## 4H-silicon carbide (space group P63mc)
PET-OMat-S (machine-learned potential) results
volume of the conventional unit cell (8 atoms): 83.94 Å³

## TbPtC2 (space group Amm2)
SevenNet-0 (machine-learned potential) results
volume of the unit cell (Z = 2): 111.5 Å³
volume per atom: 13.94 Å³

## trigonal GaAlNAs (space group P3m1)
PET-OMat-S (machine-learned potential) results
unit cell volume: 66.09 Å³
number of atoms in the cell: 4
volume per atom: 16.52 Å³

## LiBr (space group F-43m)
RPBE results
unit-cell volume: 219.3 Å³
number of formula units Z: 4

## monoclinic Lu4S5O3 (space group Cm)
DFT-HSE06 results
unit cell volume (Z = 2): 456.2 Å³

## hexagonal CrCo3 (space group P63/mmc)
MACE-MPA-0 (machine-learned potential) results
unit-cell volume (Z = 2): 85.64 Å³
volume per atom: 10.70 Å³

## tetragonal Cs2ZnTe2 (space group P-4m2)
r2SCAN+rVV10 results
cell volume: 190.7 Å³
number of formula units Z: 1
volume per atom: 38.13 Å³

## rock-salt LaSe (space group Fm-3m)
DFT (LDA) results
conventional cell volume (Z = 4): 213.6 Å³
volume per atom: 26.70 Å³

## NbMnPd6 (space group P4/mmm)
DFT-r2SCAN results
unit cell volume: 121.3 Å³
number of atoms in the cell: 8

## trigonal Ge3As2 (space group P-3m1)
DFT-r2SCAN results
conventional cell volume: 247.1 Å³
number of atoms in the cell: 10

## AuIn8Sb (space group C222)
DFT-PBE results
unit cell volume: 550.8 Å³
number of atoms in the cell: 20
volume per atom: 27.54 Å³

## rhombohedral Ta2PtAl3 (space group R-3m)
DFT-PBEsol results
volume of the unit cell (hexagonal axes, 18 atoms): 275.4 Å³